First-principles data

Formula	Space group	Method	Result
Mn2Pd8Te	C2/m	r2SCAN	sizes of spin moments (with spin-orbit coupling, Mn) 4.13 μB
Li2PaTiS4	P2/m	r2SCAN	sizes of spin moments (with spin-orbit coupling, Pa) 0.83 μB; sizes of spin moments (with spin-orbit coupling, Ti) 1.24 μB
Rb2Pu3VO12	C2/m	r2SCAN+U	sizes of spin moments (with spin-orbit coupling, O) 0.10 μB; net spin moment (with spin-orbit coupling) 6.72 μB per formula unit
RbUBS4	P21/m	r2SCAN	sizes of spin moments (with spin-orbit coupling, U) 1.82 μB; net spin moment (with spin-orbit coupling) 1.91 μB per formula unit
FeNi2PdPt	P21/m	r2SCAN	sizes of spin moments (with spin-orbit coupling, Fe) 3.26 μB; sizes of spin moments (with spin-orbit coupling, Ni) 0.90 μB; sizes of spin moments (with spin-orbit coupling, Pd) 0.31 μB; sizes of spin moments (with spin-orbit coupling, Pt) 0.35 μB; net spin moment (with spin-orbit coupling) 5.44 μB per formula unit
Cu2VTe3	P21/m	r2SCAN+rVV10	sizes of spin moments (with spin-orbit coupling, V) 1.74 μB
AmI2·2H2O	C2/c	r2SCAN	sizes of spin moments (with spin-orbit coupling, Am) 6.32 μB; net spin moment (with spin-orbit coupling) 6.87 μB per formula unit
CeTa2VO8	C2/m	r2SCAN+U	sizes of spin moments (with spin-orbit coupling, Ce) 0.80 μB; sizes of spin moments (with spin-orbit coupling, V) 1.61 μB; net spin moment (with spin-orbit coupling) 2.99 μB per formula unit
AcCrMoO6	P312	r2SCAN+U	sizes of spin moments (with spin-orbit coupling, Cr) 2.40 μB; net spin moment (with spin-orbit coupling) 3.00 μB per formula unit
Sr2Pb2GdCu3O8	P4/mmm	r2SCAN	sizes of spin moments (with spin-orbit coupling, Gd) 6.85 μB; sizes of spin moments (with spin-orbit coupling, Cu) 0.00 μB
Ca4CmO(BO3)3	Cm	r2SCAN	sizes of spin moments (with spin-orbit coupling, Cm) 6.14 μB
Rb2LaNpSe4	P2/m	r2SCAN+rVV10	sizes of spin moments (with spin-orbit coupling, Np) 3.60 μB
AmSe2Cl2	C2/m	r2SCAN+rVV10	sizes of spin moments (with spin-orbit coupling, Am) 5.63 μB
Tl2BiPuS4	P2/m	r2SCAN+rVV10	sizes of spin moments (with spin-orbit coupling, Pu) 4.51 μB
HfRh2Pt8	C2/m	r2SCAN	sizes of spin moments (with spin-orbit coupling, Rh) 0.45 μB; sizes of spin moments (with spin-orbit coupling, Pt) 0.11 μB; net spin moment (with spin-orbit coupling) 1.65 μB per formula unit
TlAg2SrF8	P2/m	r2SCAN	sizes of spin moments (with spin-orbit coupling, Ag) 0.31 μB; net spin moment (with spin-orbit coupling) 0.97 μB per formula unit